r2SCAN+rVV10 run on Ti2AuZnSb3 (P3m1) finished: mass per unit volume = 7.95 g/cm3, energy relative to the most stable decomposition products = 78 meV/atom, atomization energy per atom = 3.73 eV atom⁻¹, DOS(E_F) = 0.49 per eV per atom